compound	system	functional	remark	result
monolayer WS2 on Cd(10-10)	-	r2SCAN+rVV10 with HSE06 band edges	this method failed a lab check: a barrier's change between two contacts, against spectra	ΦBn 0.496 eV; ΦBp 1.57 eV
PtTe/monolayer ZrSe₂ contact	-	r2SCAN+rVV10 with HSE06 band edges	this method failed a lab check: a barrier's change between two contacts, against spectra	ΦBn 0.260 eV; ΦBp 0.782 eV
monoclinic Y₂SiO₅ (11-1) covered by tetragonal Sn (110), coincidence cell 2	-	r2SCAN+rVV10 with HSE06 band edges	this method failed a lab check: a barrier's change between two metals on one substrate	ΦBn 2.81 eV; ΦBp 3.75 eV
orthorhombic MoO₃ (100) covered by C15 YPt₂ (100)	-	r2SCAN+rVV10 with HSE06 band edges	this method failed a lab check: a barrier's change between two metals on one substrate	ΦBn 0.16 eV; ΦBp 3.05 eV
hexagonal MoSe₂ (0001) covered by fcc Cu (111)	-	r2SCAN+rVV10 with HSE06 band edges	this method failed a lab check: a barrier's change between two metals on one substrate	ΦBn 0.485 eV; ΦBp 0.917 eV
monolayer PtS2 on IrTe2	-	r2SCAN+rVV10 with HSE06 band edges	this method failed a lab check: a barrier's change between two contacts, against spectra	ΦBn 0.868 eV; ΦBp 1.783 eV
(0001)-oriented Y₃Ge₅ contact on (111)-oriented germanium, with silicon substituted for germanium at the interface	1.2×10¹⁴ per cm²	DFT (r2SCAN)	the Fermi level reaches a band edge; an idealized interface; this method failed its lab check	electron injection barrier at the contact -0.07 eV; p-type Schottky barrier height 0.43 eV
Al in place of Si at the interface of Ti3SiC2(0001) on 4H-SiC(0001)	3.05×10¹⁴ per cm²	DFT (r2SCAN)	the cell has a built-in field; a lone dopant may differ; an idealized interface; this method failed its lab check on Si and Ge	electron injection barrier at the contact 2.09 eV; p-type Schottky barrier height 0.51 eV